Computed values

When monoclinic Ni1 O6 Rh1 Y2 (space group P21/c) is calculated with r2SCAN+U (remark: may be too low, without LO-TO splitting), the frequency of the highest phonon mode is 650 cm-1. When cubic Bi2 Pt3 S2 (space group I213) is calculated with r2SCAN, the frequency of the highest phonon mode is 352 cm-1. When BaNdMn2O5 (space group P4/mmm) is calculated with r2SCAN+U (remark: has imaginary modes; may be too low, without LO-TO splitting), the frequency of the highest phonon mode is 550 cm-1. We ran r2SCAN+rVV10 on monoclinic Cs2 La2 Pa1 Se6 (space group C2/m) and found that its frequency of the highest phonon mode is 199 cm-1, its highest zone-center longitudinal optical phonon frequency is 199 cm-1, its average phonon frequency is 106 cm-1, its Debye temperature from the mean phonon frequency is 204 K, its largest frequency gap in the phonon band structure is 7 cm-1 and its ZPE is 19.8 meV atom⁻¹. We ran r2SCAN on ZrS2 (space group Fd-3m) and found that its frequency of the highest phonon mode is 350 cm-1, its highest zone-center longitudinal optical phonon frequency is 343 cm-1, its average phonon frequency is 214 cm-1, its Debye temperature from the mean phonon frequency is 411 K, its largest frequency gap in the phonon band structure is 23 cm-1 and its ZPE is 39.8 meV atom⁻¹. We ran r2SCAN on orthorhombic F1 Ge1 O4 P1 (space group Pnma) and found that its frequency of the highest phonon mode is 1224 cm-1, its highest zone-center longitudinal optical phonon frequency is 1224 cm-1, its average phonon frequency is 498 cm-1, its Debye temperature from the mean phonon frequency is 956 K, its largest frequency gap in the phonon band structure is 323 cm-1 and its ZPE is 92.7 meV atom⁻¹. When LiTaO3 (R3c) is measured, the Debye temperature is 452 K (diffraction, tantalum-rich crystal, X-ray Debye-Waller factor). When ilmenite-type lithium tantalate (space group R-3) is calculated with r2SCAN, the frequency of the highest phonon mode is 809 cm-1, the highest zone-center longitudinal optical phonon frequency is 803 cm-1, the average phonon frequency is 366 cm-1, the Debye temperature from the mean phonon frequency is 703 K, the largest frequency gap in the phonon band structure is 20 cm-1 and the ZPE is 68.1 meV atom⁻¹. We ran r2SCAN on monoclinic ZnSeO3 (zinc selenite) (space group P21/c) and found that its frequency of the highest phonon mode is 859 cm-1, its highest zone-center longitudinal optical phonon frequency is 859 cm-1, its average phonon frequency is 348 cm-1, its Debye temperature from the mean phonon frequency is 667 K, its largest frequency gap in the phonon band structure is 80 cm-1 and its ZPE is 64.7 meV atom⁻¹. When tetragonal Co2 Ge2 Pr1 (space group I4/mmm) is calculated with r2SCAN, the frequency of the highest phonon mode is 277 cm-1, the average phonon frequency is 175 cm-1, the Debye temperature from the mean phonon frequency is 335 K, the largest frequency gap in the phonon band structure is 0 cm-1, the ZPE is 32.5 meV atom⁻¹ and the constant-volume specific heat capacity at 298 K is 0.289 J g⁻¹ K⁻¹. We ran r2SCAN on SmH3 (space group P-3c1) (remark: has imaginary modes; may be too low, without LO-TO splitting) and found that its frequency of the highest phonon mode is 1368 cm-1. We ran r2SCAN on orthorhombic B13 C2 Li1 (space group Imma) and found that its frequency of the highest phonon mode is 1720 cm-1, its highest zone-center longitudinal optical phonon frequency is 1720 cm-1, its average phonon frequency is 707 cm-1, its Debye temperature from the mean phonon frequency is 1355 K, its largest frequency gap in the phonon band structure is 493 cm-1 and its ZPE is 131.4 meV atom⁻¹. When NaSr3BiO6 (space group R-3c) is calculated with r2SCAN, the frequency of the highest phonon mode is 601 cm-1, the average phonon frequency is 264 cm-1, the Debye temperature from the mean phonon frequency is 506 K, the largest frequency gap in the phonon band structure is 56 cm-1, the ZPE is 49.1 meV atom⁻¹ and the constant-volume specific heat capacity at 298 K is 0.396 J g⁻¹ K⁻¹. When tetragonal ordered Cd0.5Zn0.5S (space group I-42d) is calculated with r2SCAN, the frequency of the highest phonon mode is 331 cm-1, the highest zone-center longitudinal optical phonon frequency is 331 cm-1, the average phonon frequency is 193 cm-1, the Debye temperature from the mean phonon frequency is 369 K, the largest frequency gap in the phonon band structure is 60 cm-1 and the ZPE is 35.8 meV atom⁻¹. We ran r2SCAN+rVV10 on orthorhombic Sc2 Se2 Te1 (space group Immm) and found that its frequency of the highest phonon mode is 312 cm-1, its highest zone-center longitudinal optical phonon frequency is 312 cm-1, its average phonon frequency is 153 cm-1, its Debye temperature from the mean phonon frequency is 294 K, its largest frequency gap in the phonon band structure is 0 cm-1 and its ZPE is 28.5 meV atom⁻¹. When triclinic Br3 Rb1 Ti1 (space group P-1) is calculated with r2SCAN+U+rVV10, the frequency of the highest phonon mode is 257 cm-1, the average phonon frequency is 109 cm-1, the Debye temperature from the mean phonon frequency is 208 K, the largest frequency gap in the phonon band structure is 31 cm-1, the ZPE is 20.2 meV atom⁻¹ and the constant-volume specific heat capacity at 298 K is 0.324 J g⁻¹ K⁻¹. When monoclinic Nb2 Ni1 S4 Se2 (space group C2/m) is calculated with r2SCAN+rVV10, the frequency of the highest phonon mode is 408 cm-1, the average phonon frequency is 228 cm-1, the Debye temperature from the mean phonon frequency is 437 K, the largest frequency gap in the phonon band structure is 0 cm-1, the ZPE is 42.4 meV atom⁻¹ and the constant-volume specific heat capacity at 298 K is 0.377 J g⁻¹ K⁻¹. We ran r2SCAN+U on monoclinic F5 Mn1 V1 (space group C2/c) and found that its frequency of the highest phonon mode is 695 cm-1, its highest zone-center longitudinal optical phonon frequency is 695 cm-1, its average phonon frequency is 277 cm-1, its Debye temperature from the mean phonon frequency is 532 K, its largest frequency gap in the phonon band structure is 0 cm-1 and its ZPE is 51.5 meV atom⁻¹. We ran r2SCAN+U on TbVO3 (space group Pnma) and found that its frequency of the highest phonon mode is 676 cm-1, its average phonon frequency is 351 cm-1, its Debye temperature from the mean phonon frequency is 674 K, its largest frequency gap in the phonon band structure is 54 cm-1, its ZPE is 65.3 meV atom⁻¹ and its constant-volume specific heat capacity at 298 K is 0.373 J g⁻¹ K⁻¹. We ran r2SCAN+rVV10 on RbBa4Sb3O (space group I4/mcm) and found that its frequency of the highest phonon mode is 327 cm-1, its highest zone-center longitudinal optical phonon frequency is 325 cm-1, its average phonon frequency is 106 cm-1, its Debye temperature from the mean phonon frequency is 203 K, its largest frequency gap in the phonon band structure is 99 cm-1 and its ZPE is 19.7 meV atom⁻¹. We ran r2SCAN on rhombohedral Al2 C1 N1 O1 Sc1 (space group R-3m) and found that its frequency of the highest phonon mode is 837 cm-1, its highest zone-center longitudinal optical phonon frequency is 833 cm-1, its average phonon frequency is 455 cm-1, its Debye temperature from the mean phonon frequency is 873 K, its largest frequency gap in the phonon band structure is 0 cm-1 and its ZPE is 84.6 meV atom⁻¹. When monoclinic Br1 Cu1 H6 N2 (space group C2/c) is calculated with r2SCAN+rVV10, the frequency of the highest phonon mode is 3435 cm-1, the highest zone-center longitudinal optical phonon frequency is 3435 cm-1, the average phonon frequency is 1160 cm-1, the Debye temperature from the mean phonon frequency is 2225 K, the largest frequency gap in the phonon band structure is 1611 cm-1 and the ZPE is 215.8 meV atom⁻¹. We ran r2SCAN on Er2Sn2O7 (space group Fd-3m) and found that its frequency of the highest phonon mode is 779 cm-1, its average phonon frequency is 345 cm-1, its Debye temperature from the mean phonon frequency is 662 K, its largest frequency gap in the phonon band structure is 18 cm-1, its ZPE is 64.1 meV atom⁻¹ and its constant-volume specific heat capacity at 298 K is 0.311 J g⁻¹ K⁻¹. We ran r2SCAN on BaNi2Si2 (space group Cmcm) and found that its frequency of the highest phonon mode is 417 cm-1, its average phonon frequency is 215 cm-1, its Debye temperature from the mean phonon frequency is 412 K, its largest frequency gap in the phonon band structure is 40 cm-1, its ZPE is 40.0 meV atom⁻¹ and its constant-volume specific heat capacity at 298 K is 0.360 J g⁻¹ K⁻¹. When monoclinic Cl6 Na1 Re1 (space group C2/m) is calculated with r2SCAN+rVV10 (remark: has imaginary modes; may be too low, without LO-TO splitting), the frequency of the highest phonon mode is 380 cm-1.